Calculated properties

Within r2SCAN+rVV10, dilithium 4,4'-biphenyldicarboxylate (C14H8Li2O4) is found to have an electron occupation of the 1s subshell per hydrogen atom of 0.7, an occupied H 1s band center relative to the valence band maximum of -5.45 eV, an electron occupation of the 2p subshell per carbon atom of 2.7, an occupied C 2p band center relative to the valence band maximum of -4.51 eV, an electron occupation of the 2p subshell per oxygen atom of 4.8 and an occupied O 2p band center relative to the valence band maximum of -3.01 eV.

Within hybrid DFT (HSE06), a neutral N vacancy in TiNb3CN3 [Pm-3m] (32-atom cell, from the pure elements) (remark: doubtful: it includes the strain energy of another functional's geometry) is found to have an energy of formation of 1.71 eV.

Within r2SCAN+rVV10 with HSE06 band edges, a fluorine-on-selenium substitution in Mg2P2Se6 [#148] is found to have an unpaired-spin count for q = +1 of 0.00, an unpaired-spin count for q = 0 of 1 and an unpaired-spin count for q = -1 of 0.00.

Within DFT (r2SCAN), Hg2Na [#191] is found to have a 11 component of the elastic stiffness tensor in Voigt notation of 55.7 GPa, a 12 component of the elastic stiffness tensor in Voigt notation of 31.9 GPa, a 13 component of the elastic stiffness tensor in Voigt notation of 13.2 GPa, a 33 component of the elastic stiffness tensor in Voigt notation of 41.9 GPa and a 44 component of the elastic stiffness tensor in Voigt notation of 8.8 GPa.

a NbMnO4(100) slab [#119] (film thickness 7.8 Å) was studied in DFT (PBEsol), where its calculated energy gap equals 0.00 eV.

CoSr3N3 [#176] (300 K) was studied in DFT (r2SCAN), where its 50% thermal conductivity accumulation frequency at 100 nm grain size equals 69 1/cm and its 90% thermal conductivity accumulation frequency at 100 nm grain size equals 143 1/cm.

Na2CeScSe4 [P2/m] was studied in r2SCAN+rVV10, where its enthalpy of formation equals -1.87 eV per atom.

Mn2LaSr2O7 [#107] was studied in r2SCAN+U, where its enthalpy of formation equals -2.86 eV per atom.